Compound; Symmetry; Functional; Remark; Result
calcium disilicide; I41/amd, tetragonal; DFT (PBE); -; volume of the unit cell (Z = 4) 249.1 Å³
ZrTi4MoN6; P3m1; r2SCAN meta-GGA; -; volume of the unit cell (12 atoms) 119.9 Å³
TiPt5; Cmmm, orthorhombic; r2SCAN+SOC; -; "volume of the unit cell 181.5 Å³; number of formula units Z 2"
Ba2Ga3Si; Amm2, orthorhombic; WC; -; "volume of the unit cell (12 atoms) 325.4 Å³; volume per atom 27.12 Å³"
PdSnSe2; Imma, orthorhombic; r2SCAN+rVV10; -; "volume of the unit cell 382.1 Å³; number of formula units Z 4"
Co3Cu2Al2; R3m, rhombohedral; r2SCAN meta-GGA; -; "volume of the unit cell (hexagonal axes) 256.2 Å³; number of formula units Z 3"
Sr2BN2(N3); P4/mmm, tetragonal; r2SCAN meta-GGA; -; "volume of the unit cell 127.8 Å³; number of atoms in the cell 8"
Eu4O4SeS; C2/m, monoclinic; DFT (PBEsol); -; "volume of the unit cell (Z = 2) 349.1 Å³; volume per atom 17.45 Å³"
Hf3BC2; I4/mmm, tetragonal; PET-OMAD-S (machine-learned potential); -; "volume of the unit cell 152.7 Å³; number of formula units Z 2"
LuGa2Al4P7; Imm2, orthorhombic; r2SCAN meta-GGA; -; "volume of the unit cell (28 atoms) 603.1 Å³; volume per atom 21.54 Å³"
Mg3Zn4O7; R3m; DFT (PBE); -; "volume of the unit cell (hexagonal axes) 517.3 Å³; number of atoms in the cell 42"
Cd3Se2S; F222; DFT (PBEsol); doubtful: it relaxed to a cell whose proportions differ from the given one's by over 8%; volume of the unit cell (Z = 4) 649.3 Å³
CdZn5Se6; P3m1; PET-OMAD-S (machine-learned potential); -; volume of the unit cell (Z = 1) 279.4 Å³
titanium trichloride; P63/m, hexagonal; DFT (PBE); -; "volume of the unit cell 289.8 Å³; number of atoms in the cell 8"
Zn5SeTe4; I-4m2, tetragonal; HSE06 hybrid DFT; -; "volume of the unit cell 555.7 Å³; number of formula units Z 2"
Pd10CdGaAs2; Pmmm, orthorhombic; r2SCAN meta-GGA; -; "volume of the unit cell (Z = 1) 221.6 Å³; volume per atom 15.83 Å³"
Mo2Rh; Fm-3m, cubic; MACE-MPA-0 (machine-learned potential); -; "volume of the unit cell 210.0 Å³; number of atoms in the cell 12"
RhIn2; I4/mcm, tetragonal; DFT (PBEsol); -; "volume of the unit cell 234.4 Å³; number of formula units Z 4"
NiPdSe2; Pnnm, orthorhombic; r2SCAN meta-GGA; -; "volume of the unit cell (Z = 2) 136.8 Å³; volume per atom 17.10 Å³"
Ag2Ni3Zn; P4/mmm, tetragonal; HSE06 hybrid DFT; doubtful: it relaxed to a cell whose proportions differ from the given one's by over 8%; "volume of the unit cell 79.35 Å³; number of atoms in the cell 6"
Ba3Hg2Cd2As4; P-3m1, trigonal; HSE06 hybrid DFT; -; "volume of the unit cell 321.7 Å³; number of atoms in the cell 11"
Mg3Cd2BeSe6; P3m1, trigonal; DFT-LDA; -; "volume of the unit cell 293.2 Å³; number of formula units Z 1; volume per atom 24.44 Å³"
La5YS6; C2/m, monoclinic; r2SCAN meta-GGA; -; "volume of the unit cell (24 atoms) 594.2 Å³; volume per atom 24.76 Å³"
Ti3Pt4Sb4; R3m, rhombohedral; r2SCAN meta-GGA; -; volume of the unit cell (hexagonal axes, 33 atoms) 708.5 Å³